Calculated properties

According to HSE06+D3(BJ), C10H16N2O3S4 in C2/c has a conventional cell volume of 1454 Å³ and a number of formula units Z of 4.
At the DFT-PBEsol level, Ba2Ga2Al2Se5S3 in P1 shows a conventional cell volume of 376.1 Å³ and a number of formula units Z of 1.
At the HISS level, FeCo$_{5}$ in P$\bar{6}$2m, No. 189 (remark: doubtful: the cell isn't fully relaxed) shows a conventional cell volume of 72.31 Å³ and a number of formula units Z of 1.
At the DFT-PBEsol level, Mn$_{3}$Ga in Fm$\bar{3}$m, No. 225 shows a conventional cell volume (16 atoms) of 185.9 Å³.
According to DFT-PBE, Ba$_{3}$PbSn$_{4}$O$_{12}$ in Pmm2, No. 25 has a conventional cell volume of 298.6 Å³, a number of atoms in the cell of 20 and a volume per atom of 14.93 Å³.
According to DFT-PBEsol, LuH$_{2}$Se$_{2}$Cl in P2$_{1}$/m, No. 11 has a conventional cell volume of 231.0 Å³ and a number of atoms in the cell of 12.
At the DFT (r2SCAN) level, orthorhombic Y$_{2}$W$_{3}$O$_{12}$ shows a conventional cell volume of 1435 Å³ and a number of atoms in the cell of 68.
According to revPBE, Ca2HfSnO6 in Fm-3m has a conventional cell volume of 558.9 Å³ and a number of formula units Z of 4.
At the r2SCAN+rVV10 level, Mg$_{3}$SeS$_{2}$ in Cc, No. 9 shows a conventional cell volume of 565.0 Å³ and a number of atoms in the cell of 24.
According to DFT (r2SCAN), spinel MgSc$_{2}$Se$_{4}$ in Fd$\bar{3}$m, No. 227 has a conventional cell volume of 1396 Å³ and a number of atoms in the cell of 56.
According to DFT (r2SCAN), CaMg$_{4}$GeAs$_{2}$ in P$\bar{3}$m1, No. 164 has a conventional cell volume of 187.3 Å³ and a number of formula units Z of 1.
According to r2SCAN+rVV10, YPS$_{4}$ in P2$_{1}$/c, No. 14 has a conventional cell volume of 568.6 Å³ and a number of formula units Z of 4.
According to DFT (r2SCAN), Ba4Sb3 in I-43d has a conventional cell volume (Z = 4) of 1166 Å³.
According to SevenNet-0 (machine-learned potential), MnTe in I$\bar{4}$m2, No. 119 (remark: doubtful) has a conventional cell volume (Z = 2) of 129.5 Å³.
According to MACE-MPA-0 (machine-learned potential), InGaY4P6 in Cm has a conventional cell volume of 633.9 Å³, a number of formula units Z of 2 and a volume per atom of 26.41 Å³.
At the rev-vdW-DF2 level, beta-BiI in C2/m shows a conventional cell volume of 647.8 Å³, a number of atoms in the cell of 16 and a volume per atom of 40.49 Å³.
According to r2SCAN+U, MnGeO3 in Pmma has a conventional cell volume (10 atoms) of 102.9 Å³.
According to hybrid DFT (HSE06), LiO3 in Imm2 has a conventional cell volume (8 atoms) of 75.86 Å³.
According to DFT-PBEsol, YBi$_{2}$ in Cmce, No. 64 has a conventional cell volume of 701.5 Å³ and a number of atoms in the cell of 24.
At the DFT (r2SCAN) level, MoWV4 in F-43m shows a conventional cell volume of 338.5 Å³, a number of formula units Z of 4 and a volume per atom of 14.10 Å³.
At the DFT-PBE level, In$_{2}$GaSb$_{3}$ in Cc, No. 9 shows a conventional cell volume of 820.9 Å³, a number of formula units Z of 4 and a volume per atom of 34.20 Å³.
At the DFT (r2SCAN) level, In$_{2}$O$_{2}$(CN$_{2}$) in P$\bar{3}$m1, No. 164 shows a conventional cell volume (7 atoms) of 87.36 Å³ and a volume per atom of 12.48 Å³.
At the hybrid DFT (HSE06) level, ZnIn$_{2}$GeO$_{6}$ in R3, No. 146 shows a conventional cell volume (hexagonal axes, 30 atoms) of 337.1 Å³.
According to DFT (r2SCAN), Sn$_{2}$CSi$_{5}$ in Cmm2, No. 35 has a conventional cell volume (16 atoms) of 326.1 Å³.